- CuCo₂IO₆ in R3, #146: DFT (r2SCAN) volume of the conventional unit cell (hexagonal axes, Z = 3) 324.1 Å³
- Cu₂GaVS₄ in I4̄, #82: DFT (r2SCAN) unit cell volume (16 atoms) 299.3 Å³, volume per atom 18.70 Å³
- Y₂BiO₂ in I4/mmm, #139: vdW-DF3-opt1 conventional cell volume 197.0 Å³, number of formula units Z 2
- Ba₄PuN₅ in I4, #79: DFT (r2SCAN) conventional cell volume 404.8 Å³, number of formula units Z 2, volume per atom 20.24 Å³
- YRh₃B₂ in P6/mmm, #191: DFT (PBEsol) unit cell volume (6 atoms) 77.16 Å³, volume per atom 12.86 Å³
- CrRh₂ in Pnma, #62: hybrid DFT (HSE06) unit cell volume (Z = 4) 151.9 Å³
- BaZrTe₃ in Pnma, #62: r2SCAN+rVV10 unit cell volume (Z = 4) 670.6 Å³
- V₆IrSi in Pm3̄, #200: DFT (r2SCAN) unit cell volume (8 atoms) 105.1 Å³, volume per atom 13.14 Å³
- ScCu₂ in Imma, #74: hybrid DFT (HSE06) volume of the unit cell (12 atoms) 190.2 Å³
- Al₂AsSb in R3m, #160: MACE-MPA-0 (machine-learned potential) unit cell volume (hexagonal axes) 316.2 Å³, number of formula units Z 3, volume per atom 26.35 Å³
- Ca₄LaY₃Zn₄ in Cm, #8: SevenNet-0 (machine-learned potential) unit cell volume (Z = 2) 689.4 Å³
- LiBa₂Pd in P6₃/mmc, #194: vdW-DF3-opt2 conventional cell volume (8 atoms) 287.8 Å³, volume per atom 35.97 Å³
- AgCuCoSn in Pmm2: DFT (PBEsol) unit-cell volume 117.0 Å³, number of atoms in the cell 8, volume per atom 14.62 Å³
- Mg₃PdAl₃Ge₂ in P6̄2m, #189: DFT (PBEsol) conventional cell volume (Z = 1) 157.2 Å³
- Rb3LiF4 in R-3c: DFT (r2SCAN) unit-cell volume (hexagonal axes) 930.2 Å³, number of atoms in the cell 48
- Ti₂NbVO₈ in C222, #21: MACE-MPA-0 (machine-learned potential) volume of the unit cell 297.1 Å³, number of formula units Z 2
- TiMoRu3Co3 in P4mm: rVV10 unit cell volume 105.8 Å³, number of formula units Z 1
- SbGa₃P₄ in P3m1, #156: PET-OMat-S (machine-learned potential) conventional cell volume 185.8 Å³, number of formula units Z 1
- SmPt3B in P4mm: DFT (r2SCAN) unit-cell volume 80.70 Å³, number of formula units Z 1
- CaNi₂GeSi in P4/nmm, #129: MACE-MPA-0 (machine-learned potential) volume of the unit cell 159.4 Å³, number of atoms in the cell 10
- C7H9N3O in P21/c: r2SCAN+rVV10 volume of the unit cell 723.2 Å³, number of formula units Z 4
- Au₄AlSn₅ in P3m1, #156: DFT (r2SCAN) cell volume 232.6 Å³, number of atoms in the cell 10
- CoPd₆Al in P4/mmm, #123: DFT (PBEsol) (remark: not the ground state) unit cell volume 111.8 Å³, number of formula units Z 1
- V7Ru in Im-3m: DFT (PBEsol) cell volume 206.3 Å³, number of formula units Z 2
- CaMgF4 in P4/nbm: DFT (r2SCAN) unit cell volume (Z = 2) 146.9 Å³
- GeTe₂ in P2₁/c, #14: r2SCAN+D3(BJ) volume of the conventional unit cell (12 atoms) 399.7 Å³
- SrNi₂Ge₂ in I4/mmm, #139: DFT (PBEsol) unit cell volume (10 atoms) 173.8 Å³
- (HCl)(PF₅)₇ in Amm2, #38: r2SCAN+rVV10 unit cell volume 1192 Å³, number of formula units Z 2
- CuReO₄ in P1̄, #2: r2SCAN+U+rVV10 cell volume V (Z = 2) 156.1 Å³
- AlScIn₂N₄ in I4̄m2, #119: DFT (PBEsol) volume of the unit cell 180.6 Å³, number of formula units Z 2
- Th₂CN in R3̄m, #166: DFT (r2SCAN) cell volume (hexagonal axes, Z = 3) 220.9 Å³, volume per atom 18.41 Å³
- Ru₃Al₂ in P6̄m2, #187: PET-OMat-S (machine-learned potential) volume of the conventional unit cell 78.48 Å³, number of atoms in the cell 5, volume per atom 15.70 Å³